Calculated properties

Q: What does HSE06 give for LuAP in P6_3cm?
A: The conventional cell volume is 336.9 Å³ and the number of atoms in the cell is 30.

Q: What does r2SCAN give for LaCu2Zn in R-3m?
A: The volume of the conventional unit cell (hexagonal axes) is 231.6 Å³ and the number of formula units Z is 3.

Task: estimate the r²SCAN+rVV10 result for HgIBr in P212121.
Answer: cell volume 425.4 Å³ and number of atoms in the cell 12

Task: estimate the r²SCAN+D3(BJ) result for BaPtAs in P-6m2.
Answer: unit cell volume (3 atoms) 76.80 Å³ and volume per atom 25.60 Å³

Q: What does r²SCAN+D3(BJ)-ATM give for Y2ScInO in P4/mmm?
A: The volume of the conventional unit cell (Z = 1) is 101.0 Å³.

Task: estimate the PBEsol result for Ag3VSe4 in Imm2.
Answer: volume of the unit cell (32 atoms) 777.9 Å³ and volume per atom 24.31 Å³

Task: estimate the r2SCAN result for RuOsBeO in Pmc21.
Answer: unit-cell volume (Z = 12) 503.0 Å³

Task: estimate the CHGNet 0.3.0 (machine-learned potential) result for wurtzite cadmium oxide.
Answer: unit cell volume (4 atoms) 68.40 Å³

Task: estimate the r²SCAN+rVV10 result for Sc2InAlN4 in R3m.
Answer: cell volume (hexagonal axes) 260.5 Å³ and number of formula units Z 3

Q: What does HSE06 give for silver bromide in Pm-3m?
A: The cell volume is 171.5 Å³ and the number of atoms in the cell is 6.

Q: What does LDA give for PdAl2 in Fm-3m?
A: The volume of the unit cell (Z = 4) is 199.4 Å³ and the volume per atom is 16.61 Å³.

Task: estimate the PBEsol result for Ti2CoPtNi2Zn2 in C222.
Answer: conventional cell volume 202.4 Å³ and number of atoms in the cell 16

Task: estimate the r2SCAN result for LuCoIrGe2 in I-4m2.
Answer: volume of the conventional unit cell (Z = 2) 162.0 Å³ and volume per atom 16.20 Å³

Task: estimate the r2SCAN result for zinc blende tin carbide in F-43m.
Answer: volume of the unit cell 128.7 Å³ and number of atoms in the cell 8

Q: What does r2SCAN give for Ti7Ru4Os5Sb4 in R3m?
A: The cell volume V (hexagonal axes, Z = 3) is 974.4 Å³.

Task: estimate the rVV10 result for sodium in Im-3m.
Answer: unit cell volume (2 atoms) 69.30 Å³

Task: estimate the PBEsol result for HfZrSn2O8 in P-4m2.
Answer: unit-cell volume 167.9 Å³, number of atoms in the cell 12 and volume per atom 13.99 Å³

Task: estimate the HSE06 result for MgPt5Pd2 in I4/mmm.
Answer: unit cell volume (Z = 2) 239.8 Å³

Task: estimate the PET-OMAD-S+D3(BJ) (machine-learned potential) result for MgZnCl4 in P2/m.
Answer: cell volume V 122.2 Å³ and number of formula units Z 1

Q: What does PET-MAD-S 1.6 (machine-learned potential) give for Y4PSe3 in Pm-3m?
A: The conventional cell volume (Z = 1) is 189.0 Å³ and the volume per atom is 23.62 Å³.

Q: What does HSEsol give for Fr2TlScCl6 in P2_1?
A: The volume of the unit cell (Z = 2) is 693.8 Å³.

Q: What does r2SCAN give for θ-Al2Cu?
A: The conventional cell volume (Z = 4) is 172.8 Å³ and the volume per atom is 14.40 Å³.

Task: estimate the PBE+U result for Fe3OF5 in C2/m.
Answer: volume of the unit cell (36 atoms) 441.4 Å³

Q: What does r2SCAN give for yttrium disulfide in P2_1/c?
A: The conventional cell volume is 242.5 Å³ and the number of atoms in the cell is 12.